First-principles data

Crystal  Space group  Functional  Remark  Net moment per formula unit [μB]
rhombohedral yttrium oxyfluoride  -  HSE06 hybrid DFT  -  0.00
GeSb2Te4  R3m  optB86b-vdW  -  0.00
tetragonal FeCo3Ga2  P4/mmm, No. 123  r2SCAN meta-GGA  doubtful: the cells may be in different spin or electronic states, so their differences needn't come from the stated change  5.08
rhombohedral EuIrCuZn  R3m, No. 160  v2-sregTM  another spin order may be lower  6.90
cubic VAu7  Fm-3m, No. 225  r2SCAN meta-GGA  -  3.41
triclinic Ag4Hg3Sn2Se9  P1, No. 1  r2SCAN meta-GGA  -  0.00
triclinic Sn3P4O12F6  P-1, No. 2  r2SCAN+rVV10  -  0.00
cubic HfCo5  F-43m, No. 216  r2SCAN meta-GGA  -  7.77
orthorhombic InSnCl3  Cmcm, No. 63  r2SCAN+rVV10  -  0.00
monoclinic MnRhPd6  C2/m, No. 12  r2SCAN meta-GGA  -  2.54
cubic Sc8MnRh7  Pm-3m, No. 221  r2SCAN meta-GGA  -  3.78
Ba2CuNi2O5  Cmmm  r2SCAN meta-GGA  -  0.00